Computed values

Crystal	Symmetry	Theory	Remark	Result
Sr2CaSe	P4/nmm	PBEsol	-	volume of the conventional unit cell (Z = 2) 311.8 Å³
tetragonal NaTaF6	P42/mcm	SG4	-	unit cell volume (Z = 2) 232.4 Å³
IrAg	R-3m	MACE-MPA-0 (machine-learned potential)	-	conventional cell volume (hexagonal axes, 6 atoms) 94.64 Å³
Li5Mg3MoO8F	R3	r2SCAN	-	conventional cell volume (hexagonal axes) 490.9 Å³; number of formula units Z 3; volume per atom 9.090 Å³
VNbN2	P3m1	PBE	-	unit-cell volume 47.84 Å³; number of formula units Z 1; volume per atom 11.96 Å³
tetragonal Rb2SbOF5	I4mm	r2SCAN	-	unit cell volume (18 atoms) 339.8 Å³; volume per atom 18.88 Å³
Rb2KBi2ScS6	P-3m1	r2SCAN+rVV10	-	cell volume V 316.3 Å³; number of atoms in the cell 12
tetragonal BaTiO3	-	rigid-ion Morse (force field)	doubtful	unit cell volume 64.12 Å³; number of atoms in the cell 5
Ca3Ga2Sn2	Immm	r2SCAN	-	cell volume V 382.1 Å³; number of atoms in the cell 14
orthorhombic Au2PbP2	Cmcm	PBE	-	volume of the unit cell (20 atoms) 432.8 Å³; volume per atom 21.64 Å³
tetragonal CaPm2TlN	P4/mmm	r2SCAN+rVV10	-	conventional cell volume 119.5 Å³; number of formula units Z 1
rhombohedral Ca3Mn2O8	R-3m	PET-OMat-S (machine-learned potential)	-	unit cell volume (hexagonal axes, Z = 3) 501.1 Å³; volume per atom 12.85 Å³
triclinic VB3O7	P1	r2SCAN	-	volume of the conventional unit cell 134.3 Å³; number of atoms in the cell 11
tetragonal MnFePt2	P4/mmm	r2SCAN	-	unit cell volume (Z = 1) 57.16 Å³
monoclinic NaAgCuF4	Pc	LDA	-	conventional cell volume 167.8 Å³; number of atoms in the cell 14
cubic TiVRu2	Fm-3m	r2SCAN	-	cell volume 222.1 Å³; number of formula units Z 4
(SF3)(BF4)	Pnma	r2SCAN	-	conventional cell volume (36 atoms) 479.2 Å³
orthorhombic Ba2CuPdSn6	Amm2	r2SCAN+SOC	-	volume of the unit cell 541.9 Å³; number of atoms in the cell 20
rhombohedral TiNbCuAl3	R3m	HSE06	-	unit-cell volume (hexagonal axes) 271.0 Å³; number of formula units Z 3
orthorhombic BaTi4N4	Cmmm	r2SCAN	-	cell volume 281.5 Å³; number of formula units Z 2
δ′-NbN	-	MACE-MPA-0 (machine-learned potential)	-	unit cell volume (Z = 2) 43.48 Å³; volume per atom 10.87 Å³
tetragonal AgGaTe2	P-4m2	r2SCAN+rVV10	-	unit cell volume 120.7 Å³; number of atoms in the cell 4; volume per atom 30.17 Å³
tetragonal Sb2O3	P42/m	PBE	-	cell volume V 326.4 Å³; number of formula units Z 4
Ca3Mg2Cu7	R-3m	r2SCAN	-	conventional cell volume (hexagonal axes) 631.8 Å³; number of formula units Z 3; volume per atom 17.55 Å³